Simulation summary

crystal	space group	method	permittivity at 633 nm (ε1)	permittivity at 633 nm (ε2)
ScPtAu2	I-4m2	DFT-r2SCAN	7.5	29
Pd$_6$InTe$_2$	P$\bar{6}$2m, No. 189	DFT-r2SCAN	-5.5	22
Ni$_3$CuGe	Cmcm, No. 63	DFT-r2SCAN	-5.5	16
Cu2In	Fd-3m	DFT-r2SCAN	-18	20
Mg$_3$GaN	Pm$\bar{3}$m, No. 221	DFT-r2SCAN	-12	5.8
Au$_2$AgIn	I4/mmm, No. 139	DFT-r2SCAN	-16	12
PdIn$_2$	I4/mcm, No. 140	DFT-r2SCAN	-13	11
Sr$_2$InBiP	P2$_1$/m, No. 11	r2SCAN+rVV10	7.4	9.5
SrSc4S6	Cmcm	DFT-r2SCAN	3.2	1.4
ScAg$_2$Zn$_9$	R$\bar{3}$m, No. 166	DFT-r2SCAN	3.7	28
CaPdAuGa$_2$	I$\bar{4}$m2, No. 119	DFT-r2SCAN	-11	10
V$_2$Pt	Fmmm, No. 69	DFT-r2SCAN	6.6	36